DFT results

Task: estimate the LDA result for Au4 Cs3 K1 (Pm-3m, #221).
Answer: cell volume (8 atoms) 315.4 Å³

Q: What does PET-OMAD-S (machine-learned potential) give for Hf1 O8 Si3 (P2/m, #10)?
A: The cell volume is 107.3 Å³ and the number of atoms in the cell is 12.

Q: What does MACE-MPA-0 (machine-learned potential) give for Pd3 Sc4 Zn1 (P4/mmm, #123)?
A: The cell volume is 146.1 Å³ and the number of formula units Z is 1.

Task: estimate the r2SCAN-L result for Ge3 Ni1 Pd2 Ti3 (Amm2, #38).
Answer: cell volume (18 atoms) 272.0 Å³ and volume per atom 15.11 Å³

Task: estimate the MACE-MPA-0 (machine-learned potential) result for In1 Li1 Se1 Te1 (I212121, #24).
Answer: cell volume 481.8 Å³ and number of formula units Z 4

Q: What does SOGGA give for Cd1 Cs1 La1 S3 (Cmcm, #63)?
A: The cell volume (Z = 4) is 711.2 Å³.

Q: What does PBEsol give for Ge2ZrHfO6 (Pmm2)?
A: The cell volume is 136.2 Å³ and the number of formula units Z is 1.

Q: What does SevenNet-0 (machine-learned potential) give for Bi1 Sc5 Se4 (Immm, #71)?
A: The cell volume is 442.5 Å³ and the number of formula units Z is 2.

Q: What does PBE give for Pt1 Si3 Sr1 (I4mm, #107)?
A: The cell volume (Z = 2) is 187.7 Å³ and the volume per atom is 18.77 Å³.

Task: estimate the PET-MAD-S 1.6 (machine-learned potential) result for B1 Ru6 Sc2 (Fm-3m, #225).
Answer: cell volume (36 atoms) 511.9 Å³

Q: What does r2SCAN give for wurtzite-stannite copper magnesium tin sulfide?
A: The cell volume is 330.1 Å³ and the number of formula units Z is 2.

Q: What does PBEsol give for Hf1 O8 Sn1 Zr2 (P-42m, #111)?
A: The cell volume (12 atoms) is 132.8 Å³ and the volume per atom is 11.07 Å³.

Task: estimate the r2SCAN result for Pd2 Sb1 Te1 (P-6m2, #187).
Answer: cell volume 85.04 Å³ and number of formula units Z 1

Q: What does SCAN+rVV10 give for As1 O2 Y2 (I4/mmm, #139)?
A: The cell volume (10 atoms) is 179.9 Å³.

Task: estimate the PBEsol result for Pt2 Ti1 W1 (Cmmm, #65).
Answer: cell volume (8 atoms) 119.5 Å³

Task: estimate the revPBE result for Ba1 In2 La2 S7 (Pbam, #55).
Answer: cell volume (24 atoms) 619.7 Å³

Task: estimate the LDA result for AcInTe2 (P21/m).
Answer: cell volume 254.4 Å³, number of atoms in the cell 8 and volume per atom 31.80 Å³

Q: What does r2SCAN give for B2 Ba2 Ca1 S6 (C2/m, #12)?
A: The cell volume is 531.8 Å³ and the number of formula units Z is 2.

Task: estimate the r2SCAN result for Ba2LaTaO6 (R-3).
Answer: cell volume (hexagonal axes, Z = 3) 486.0 Å³

Q: What does LDA give for gamma-nitrogen (N)?
A: The cell volume (4 atoms) is 65.74 Å³ and the volume per atom is 16.44 Å³.

Q: What does r2SCAN give for orthorhombic bismuth triborate?
A: The cell volume (40 atoms) is 353.2 Å³ and the volume per atom is 8.830 Å³.

Q: What does r2SCAN give for Ni4 Pt3 (R-3m, #166)?
A: The cell volume (hexagonal axes, 21 atoms) is 273.4 Å³.

Q: What does PBE give for Ca1 O6 Pb1 Zr2 (P4mm, #99)?
A: The cell volume (Z = 1) is 147.3 Å³.

Task: estimate the optB86b-vdW result for tetragonal TlInSe2 (I4/mcm).
Answer: cell volume (Z = 4) 448.3 Å³

Q: What does LDA give for Au2 La1 Ti1 Zn1 (I-4m2, #119)?
A: The cell volume (10 atoms) is 200.6 Å³ and the volume per atom is 20.06 Å³.

Task: estimate the HSE06 result for Y3O3N (R-3m).
Answer: cell volume (hexagonal axes, Z = 6) 656.0 Å³ and volume per atom 15.62 Å³

Q: What does SevenNet-l3i5 (machine-learned potential) give for Ga1 Ge1 Ru1 (F-43m, #216)?
A: The cell volume is 208.7 Å³ and the number of atoms in the cell is 12.

Task: estimate the r2SCAN result for PtGa3 (Cmcm).
Answer: cell volume 280.2 Å³, number of formula units Z 4 and volume per atom 17.51 Å³

Q: What does r2SCAN give for In3 Mg1 Y4 (I4/mmm, #139)?
A: The cell volume is 424.6 Å³ and the number of formula units Z is 2.

Q: What does r2SCAN give for Cd1 Ni1 Pb1 Rh1 (F-43m, #216)?
A: The cell volume (Z = 4) is 266.0 Å³.

Q: What does SevenNet-l3i5 (machine-learned potential) give for strontium magnesium niobate (P-3m1, #164)?
A: The cell volume (Z = 1) is 200.5 Å³.

Q: What does PBEsol give for Cl1 F1 H1 K1 (Ima2, #46)?
A: The cell volume is 305.0 Å³, the number of formula units Z is 4 and the volume per atom is 19.06 Å³.